Computed values

monoclinic MgLi2I4 [P2/m] by HSE06 => energy relative to the Cmmm ordering 56.13 meV atom⁻¹